[r²SCAN+rVV10] ZnIn₂Te₂Se₂ (P1, triclinic): Zn root mean square displacement (1D RMSD) at 0 K = 0.051 Å, In root mean square displacement (1D RMSD) at 0 K = 0.043 Å, Te root mean square displacement (1D RMSD) at 0 K = 0.041 Å, Se root mean square displacement (1D RMSD) at 0 K = 0.046 Å
[DFT-r2SCAN] Y₄Ga₂N (yttrium gallium nitride) (I4/mmm, tetragonal): volume = 23.3 Å³ per atom
[DFT-r2SCAN] intermetallic LaYRhCu (Amm2, orthorhombic): real part of the relative permittivity at 633 nm = -2.0, optical dielectric constant (imaginary part, 633 nm) = 18
[r²SCAN+rVV10] Ta₂CSe₂ (R3̄m, rhombohedral): Se-site Vzz = -5.80 ×10²¹ V/m², EFG asymmetry parameter η at the Se site = 0.00